Computed values

ordered PbGe<sub>0.5</sub>Sn<sub>0.5</sub> in P3m1 was studied in DFT-PBEsol, where its unit cell volume equals 277.9 Å³ and its number of atoms in the cell equals 8. Within rigid-ion Morse (force field), ZrSnGe<sub>2</sub>O<sub>8</sub> in C222 is found to have a cell volume V (Z = 2) of 287.9 Å³ and a volume per atom of 12.00 Å³. Within PET-OMAD-S (machine-learned potential), Cu<sub>6</sub>Pd<sub>2</sub>BiSb in P-6m2 is found to have a conventional cell volume of 159.4 Å³, a number of atoms in the cell of 10 and a volume per atom of 15.94 Å³. K3Ni2O4 in Cmcm was studied in DFT-PBE, where its volume of the unit cell (Z = 4) equals 599.8 Å³. Pd<sub>2</sub>Pt<sub>2</sub>Cu in Cmcm was studied in DFT-PBEsol, where its volume of the conventional unit cell (Z = 4) equals 281.8 Å³ and its volume per atom equals 14.09 Å³. Within HISS, LiInS in Cmcm is found to have a conventional cell volume (Z = 4) of 266.5 Å³ and a volume per atom of 22.21 Å³. Within DFT-PBEsol, CsCu<sub>3</sub>STe in Cm is found to have a unit cell volume of 354.4 Å³, a number of formula units Z of 2 and a volume per atom of 29.53 Å³. Within r²SCAN+rVV10, Tl<sub>2</sub>PrPmSe<sub>4</sub> in P2/m is found to have a unit cell volume (8 atoms) of 243.2 Å³. Li<sub>2</sub>BeSn in F-43m was studied in DFT (r2SCAN), where its unit cell volume equals 238.6 Å³ and its number of formula units Z equals 4. AuCu3-type LaPd<sub>3</sub> was studied in DFT-PBE, where its unit cell volume equals 75.71 Å³ and its number of formula units Z equals 1. AgHg<sub>2</sub>InSe<sub>3</sub>S in Cm was studied in DFT-PBEsol, where its unit cell volume (16 atoms) equals 433.9 Å³ and its volume per atom equals 27.12 Å³. Nb<sub>4</sub>CrOsB<sub>4</sub> in P4/m was studied in PET-OMat-S (machine-learned potential), where its volume of the unit cell equals 118.3 Å³ and its number of atoms in the cell equals 10. Cd2ZnO3 in Cc was studied in hybrid DFT (HSE06), where its unit cell volume (24 atoms) equals 352.4 Å³. Within DFT (r2SCAN), Li<sub>6</sub>BaZn<sub>2</sub> in P-3m1 is found to have a unit-cell volume (Z = 1) of 203.1 Å³. RhAsTe in P213 was studied in hybrid DFT (HSE06), where its unit cell volume equals 233.8 Å³ and its number of formula units Z equals 4. Within DFT (r2SCAN), Ba<sub>4</sub>Ag<sub>3</sub>Zn in Pmm2 is found to have a unit-cell volume of 290.5 Å³ and a number of atoms in the cell of 8. CuCdSi<sub>3</sub>As<sub>5</sub> in Pca2<sub>1</sub> was studied in r²SCAN+rVV10, where its unit cell volume (80 atoms) equals 1730 Å³. InSe in P-3m1 was studied in r²SCAN+rVV10, where its unit-cell volume (Z = 2) equals 117.6 Å³. CsHS in I4mm was studied in DFT (r2SCAN), where its volume of the unit cell equals 202.9 Å³ and its number of formula units Z equals 2. Within N12, Cu<sub>2</sub>Si in Cmcm is found to have a unit-cell volume (12 atoms) of 144.9 Å³. Within r²SCAN+rVV10, Li<sub>3</sub>Pt<sub>5</sub> in P-6m2 is found to have a volume of the conventional unit cell (8 atoms) of 111.8 Å³. TiNbSi<sub>4</sub> in P2<sub>1</sub>/m was studied in DFT (r2SCAN), where its unit-cell volume equals 174.7 Å³ and its number of atoms in the cell equals 12. Ta<sub>4</sub>CuNi<sub>2</sub> in Cmmm was studied in DFT (r2SCAN), where its unit-cell volume (14 atoms) equals 206.4 Å³. Within PBE+D3(BJ), wurtzite ZnS in P6<sub>3</sub>mc is found to have a unit cell volume of 77.86 Å³ and a number of atoms in the cell of 4.